First-principles data

ZnGeN2(010) [Pna2_1] grown on MgSiN2(010) [Pna2_1], coincidence cell 2
functional: r²SCAN+rVV10 with HSE06 band edges
valence band offset of ZnGeN2 with respect to MgSiN2: 0.615 eV
conduction band offset of ZnGeN2 with respect to MgSiN2: -1.71 eV